First-principles data

1. monoclinic Eu₂HFCl₂ [P2₁/m], 2 + 2 superlattice: GGA-PBEsol average distance between F and its 4 nearest neighbours 2.449 angstrom, average distance between H and its 4 nearest neighbours 2.412 angstrom